MnCo₂Fe₉ (space group P4/mmm, no. 123) by PBEsol+DMFT -> electronic specific heat coefficient 94.84 mJ/(mol K²)
TiNbW₂N₄ (space group Pmm2, no. 25) by PBEsol+DMFT -> electronic specific heat coefficient 5.728 mJ/(mol K²)
MAX-phase Ti₂AlN, +1% (0001) biaxial strain by PBEsol+DMFT -> electronic specific heat coefficient 5.428 mJ/(mol K²); vs measured: unstrained Ti2AlN (MAX phase, P63/mmc): Sommerfeld coefficient = 5.92 mJ/(mol K²) (low-temperature heat capacity)
ordered NbSi₀.₅Ge₀.₅Se (space group P4̄m2, no. 115) by PBEsol+DMFT -> electronic specific heat coefficient 3.417 mJ/(mol K²)